Simulation summary

Q: What does PET-MAD, by classical dynamics at 300 K give for Mg<sub>7</sub>Pt<sub>23</sub>Au<sub>4</sub> (No. 65) (temperature: 1200)?
A: The linear thermal expansion coefficient at 300 K from molecular dynamics with a universal interatomic potential is 14.6 ×10⁻⁶ K⁻¹.